Simulation summary

Task: estimate the r2SCAN+U result for orthorhombic K$_2$PbCu(NO$_2$)$_6$ (space group Fmmm, no. 69).
Answer: main component V$_{zz}$ of the EFG tensor at K -0.49 ×10²¹ V/m², EFG asymmetry parameter η at the K site 0.62, modulus of the potassium nuclear quadrupole coupling e²Qq/h 0.721 MHz, max. NQR freq. (K) 0.383 MHz, main component V$_{zz}$ of the EFG tensor at Pb -9.35 ×10²¹ V/m² and EFG asymmetry parameter η at the Pb site 0.15

Task: estimate the r2SCAN result for Al3NbO6 (space group C2/m) (no spin).
Answer: formation energy per atom -3.06 eV/atom

Q: What does HSE06 give for Ge on Y's site next to a vacancy of Y in cubic Y2O3 (space group Ia-3)?
A: The net spin magnetic moment m$_s$ at defect charge -2 is 0 μB.

Q: What does r2SCAN give for orthorhombic La$_2$ScHfPt$_2$ intermetallic (space group Ibam, no. 72)?
A: The hyperbolic window width is 0.00 eV and the mean ε2 over 800–2500 nm (interband only, no Drude term) is 18.

Task: estimate the r2SCAN, from the Fermi surface result for tetragonal NaBa$_2$Nb$_4$O$_{12}$ (sodium barium niobium oxide) (space group P4/mmm, no. 123).
Answer: ⟨ω$_p$⟩ 2.88 eV

Q: What does r2SCAN give for monoclinic ordered AgAlSe$_{0.5}$S$_{1.5}$ (space group C2, no. 5)?
A: The Froehlich coupling parameter of the electron polaron is 0.508, the polaronic binding energy of a conduction electron is 20 meV, the e⁻ polaron eff. mass is 0.25 m0 and the effective longitudinal optical phonon frequency is 40 meV.

Q: What does PBEsol give for tetragonal FeCo$_3$Al$_2$ intermetallic (space group P4/mmm, no. 123) (+0.5% strain applied along the [001] axis)?
A: The applied uniaxial stress (σ > 0 for tension) is 0.987 GPa.

Q: What does r2SCAN+U shifted to the HSE06 gap give for orthorhombic Na$_2$Ce$_2$Br$_7$ (sodium cerium bromide) (space group Imm2, no. 44)?
A: The computed onset energy in excess of the band gap E$_g$ is 0.36 eV, the direct absorption onset at α = 10 μm⁻¹ is 1.19 eV and the ideal solar cell efficiency for a 0.5 μm thick absorber with direct absorption only is 17.0 %.

Task: estimate the r2SCAN+U+rVV10 result for Mo2O2BrCl5 (space group Pc) (remark: the magnetic order is undecided).
Answer: largest site-resolved magnetic moment 0.43 μB, spontaneous magnetization 0.10 T and E(lowest non-FM order) − E(FM) 0.0 meV per magnetic atom

Q: What does LDA give for SrZnSb (space group C2/m) (remark: without LO-TO splitting)?
A: The highest phonon wavenumber at q = 0 (without LO–TO splitting) is 207 cm-1.

Q: What does r2SCAN+D3(BJ) give for monoclinic AuCl$_3$ (gold chloride) (space group P2$_1$/c, no. 14) (ε$_{biax}$ = -0.5% in the (001) plane) (remark: doubtful)?
A: The m$_h$* (harmonic average over directions) is 1.846 m0.

Q: What does PBEsol give for SrCaIr4Ge4 (space group Cmmm) (+0.5% biaxial strain in the (001) plane)?
A: The min. optical phonon freq. at Γ (imag. as negative) is 75.43 cm-1.

Task: estimate the PBEsol result for triclinic ordered GaInTe$_{2.5}$Se$_{0.5}$ (space group P1, no. 1).
Answer: V/N 31.6 Å^3/atom

Q: What does r2SCAN give for the (11-20) surface of ZrTiAl (space group P63/mmc)?
A: The work function is 4.20 eV.

Q: What does r2SCAN+rVV10 give for bilayer Zr3Te2 (remark: this method failed a lab check: work of separation)?
A: The separation energy per unit area is 0.441 J/m2.

Task: estimate the r2SCAN result for cubic Nd$_3$Tl intermetallic (space group Pm-3m, no. 221).
Answer: shear elastic modulus 24.8 GPa, E 61.9 GPa, Poisson's ratio ν 0.25, volumetric mass density 8.53 g/cm3, bulk modulus 41.0 GPa and universal anisotropy 0.15